Computed values

ordered Hf0.5Zr0.5S2 (P2/m) / PET-MAD-S 1.6+D3(BJ) (machine-learned potential) / conventional cell volume (6 atoms): 135.3 Å³
cubic cesium perchlorate / r2SCAN / conventional cell volume (24 atoms): 492.0 Å³ / volume per atom: 20.50 Å³
TcF6 (technetium hexafluoride) (R-3) / r²SCAN+D3(BJ) / conventional cell volume (hexagonal axes, 21 atoms): 282.4 Å³
ZrPtNiZn (Imm2) / PET-OMat-S (machine-learned potential) / conventional cell volume: 125.2 Å³ / number of formula units Z: 2 / volume per atom: 15.65 Å³
Na3GeTe3 (P21/c) / r²SCAN+rVV10 / conventional cell volume (28 atoms): 871.4 Å³ / volume per atom: 31.12 Å³
Cs2CaThSe4 (P2/m) / r2SCAN / conventional cell volume: 277.7 Å³ / number of atoms in the cell: 8
TiRuRhGe (F-43m) / PBEsol / conventional cell volume (16 atoms): 220.8 Å³
2H-silicon / PBEsol / conventional cell volume (4 atoms): 80.07 Å³
Pt2PdAl (P4/mbm) / HSE06 / conventional cell volume (Z = 2): 117.7 Å³
CaMgPt6O8 (Pm-3) / PBE / conventional cell volume: 196.9 Å³ / number of formula units Z: 1
Li2NiIn (F-43m) / PET-OMat-S (machine-learned potential) / conventional cell volume: 237.0 Å³ / number of formula units Z: 4
Ba2MnP2O8 (C2/m) / HSE06 / conventional cell volume: 430.5 Å³ / number of formula units Z: 2 / volume per atom: 16.56 Å³
SrIr2As2 (I4/mmm) / PBEsol / conventional cell volume: 196.2 Å³ / number of atoms in the cell: 10
Sr24Hf5VO36 (P-1) / r²SCAN0 / conventional cell volume: 1010 Å³ / number of atoms in the cell: 66
GeCSe4 (Cc) / PW91 / conventional cell volume (Z = 4): 666.9 Å³
Ta2SiGe (P2/m) / r2SCAN / conventional cell volume: 64.80 Å³ / number of formula units Z: 1
FeAl3 (iron trialuminide) (Cmcm) / r2SCAN / conventional cell volume (Z = 4): 225.1 Å³
RbAgBr2 (P4/nmm) / PBEsol+D3(BJ) / conventional cell volume (Z = 2): 245.3 Å³
La2Pt4Ga3 (Cmce) / r2SCAN / conventional cell volume: 688.0 Å³ / number of formula units Z: 4
Ag2Te3 (Fdd2) / r²SCAN+rVV10 / conventional cell volume: 1055 Å³ / number of atoms in the cell: 40
auricupride (AuCu3) / revPBE / conventional cell volume: 55.70 Å³ / number of formula units Z: 1
ordered MgBe3Te3.5Se0.5 (P-4m2) / r²SCAN+rVV10 / conventional cell volume: 385.0 Å³ / number of atoms in the cell: 16
RbBF4 (rubidium tetrafluoroborate) (F-43m) / r²SCAN+rVV10 / conventional cell volume: 382.3 Å³ / number of atoms in the cell: 24 / volume per atom: 15.93 Å³
C13H14Br2 (P-1) / r²SCAN+rVV10 / conventional cell volume (58 atoms): 606.1 Å³